Calculated properties

| crystal | symmetry | case | method | median heat-carrier speed in the least thermally conductive direction [km/s] | median lifetime of phonons carrying heat along the worst-conducting direction [ps] |
|---|---|---|---|---|---|
| Er(OH)<sub>2</sub>Cl | P2<sub>1</sub>/m, monoclinic | at 300 K | r2SCAN+rVV10 | 1.7 | 20 |